{"compound": "Cd4TeSe3", "space_group": "P-43m", "system": "temperature: 300, carriers: electrons, doping: 18", "method": "r2SCAN", "n-type power factor anisotropy at 300 K (AMSET, best-axis peak over worst-axis value at the same doping)": 1.0, "zT_max (n-type, 300 K, assumed κ_lat)": 0.14, "conduction-band deformation potential [eV]": 3.9, "electronic dielectric constant supplied to AMSET": 6.9}
{"compound": "ilmenite-type ZnGeO3", "space_group": "R-3", "system": "temperature: 300, carriers: electrons, doping: 19", "method": "r2SCAN", "n-type power factor anisotropy at 300 K (AMSET, best-axis peak over worst-axis value at the same doping)": 1.1, "zT_max (n-type, 300 K, assumed κ_lat)": 0.09, "conduction-band deformation potential [eV]": 9.6, "electronic dielectric constant supplied to AMSET": 4.0, "static permittivity entered in the AMSET transport calculation": 14.2, "effective polar-mode energy Epo [meV]": 67}